Simulation summary

Q: What does DFT (r2SCAN) give for KNaThF6 [P-3]?
A: The conventional cell volume is 269.5 Å³ and the number of formula units Z is 2.

Task: estimate the DFT (PBE) result for GaAlCdTe$_4$ [I$\bar{4}$].
Answer: conventional cell volume 470.2 Å³ and number of formula units Z 2

Task: estimate the DFT (PBEsol) result for Nb$_2$TiHfSi$_8$ [Imm2].
Answer: conventional cell volume 356.3 Å³ and number of formula units Z 2

Q: What does DFT (r2SCAN) give for Ir$_3$ScB$_2$ [P$\bar{6}$2m]?
A: The conventional cell volume is 76.98 Å³ and the number of atoms in the cell is 6.

Task: estimate the r2SCAN+rVV10 result for Ga$_2$Mg$_4$LiNaTe$_8$ [P$\bar{4}$2m].
Answer: conventional cell volume (16 atoms) 522.2 Å³

Task: estimate the DFT (r2SCAN) result for TcIn$_{14}$MgO$_{24}$ [P1].
Answer: conventional cell volume (Z = 1) 514.4 Å³ and volume per atom 12.86 Å³

Q: What does DFT (LDA) give for Ti$_2$CTe$_2$ [I4/mmm]?
A: The conventional cell volume (10 atoms) is 210.6 Å³ and the volume per atom is 21.06 Å³.

Q: What does DFT (r2SCAN) give for InAl$_5$N$_6$ [P2/m]?
A: The conventional cell volume (12 atoms) is 108.1 Å³.

Q: What does PET-MAD-S 1.6 (machine-learned potential) give for ZnCaSi$_2$N$_4$ [I$\bar{4}$]?
A: The conventional cell volume is 180.0 Å³ and the number of formula units Z is 2.

Q: What does DFT (PBEsol) give for W$_2$VTiN$_4$ [Pmm2]?
A: The conventional cell volume (8 atoms) is 75.99 Å³.

Task: estimate the r2SCAN+rVV10 result for Nb$_3$Ba$_4$KS$_{12}$ [P$\bar{1}$].
Answer: conventional cell volume 1240 Å³ and number of atoms in the cell 40

Task: estimate the MACE-MPA-0 (machine-learned potential) result for GaAl3N2P2 [P3m1].
Answer: conventional cell volume 124.4 Å³ and number of formula units Z 1

Q: What does r2SCAN+U give for CeOF (cerium oxyfluoride) [P4/nmm]?
A: The conventional cell volume (6 atoms) is 93.90 Å³.

Q: What does optB86b-vdW+U give for ZnBeSe$_2$ [Pna2$_1$]?
A: The conventional cell volume (Z = 4) is 316.2 Å³ and the volume per atom is 19.76 Å³.

Task: estimate the OFR2 result for Ni$_2$O$_3$ (nickel sesquioxide) [Ia$\bar{3}$].
Answer: conventional cell volume 731.6 Å³, number of atoms in the cell 80 and volume per atom 9.145 Å³

Q: What does DFT (PBEsol) give for Pd$_2$Be [I4/mmm]?
A: The conventional cell volume is 72.85 Å³ and the number of atoms in the cell is 6.

Q: What does PET-OMat-S (machine-learned potential) give for Ni$_2$Au$_4$VTa [C222]?
A: The conventional cell volume is 248.0 Å³ and the number of atoms in the cell is 16.

Q: What does RPBE+D3 give for ordered HgS$_{0.5}$Se$_{0.5}$ [P$\bar{4}$m2]?
A: The conventional cell volume is 112.9 Å³ and the number of atoms in the cell is 4.

Task: estimate the DFT (PBE) result for K2NaSbS3 [Cc].
Answer: conventional cell volume 811.7 Å³ and number of formula units Z 4

Task: estimate the DFT (r2SCAN) result for SnBaN [P4$_2$/mmc].
Answer: conventional cell volume (6 atoms) 148.8 Å³ and volume per atom 24.81 Å³

Task: estimate the DFT (PBEsol) result for D023 zirconium trialuminide [I4/mmm].
Answer: conventional cell volume (Z = 4) 273.1 Å³

Q: What does DFT (r2SCAN) give for Al$_9$Y$_2$Ca [R$\bar{3}$m]?
A: The conventional cell volume (hexagonal axes, 36 atoms) is 712.4 Å³ and the volume per atom is 19.79 Å³.

Task: estimate the DFT (r2SCAN) result for In$_2$Se$_2$S [R3m].
Answer: conventional cell volume (hexagonal axes, 15 atoms) 409.1 Å³ and volume per atom 27.27 Å³

Q: What does r2SCAN+rVV10 give for Li2BiSbSe2S2 [R-3m]?
A: The conventional cell volume (hexagonal axes, Z = 3) is 528.7 Å³.